With the relaxation of a second structure type (r2SCAN+rVV10), we obtain for tetragonal CaSnP2 (I-42d, no. 122) a DFT E_g(α-NaFeO2 type) − E_g(original phase) of -1.51 eV and a relative volume change on going to the α-NaFeO2-type phase of -16.0 %.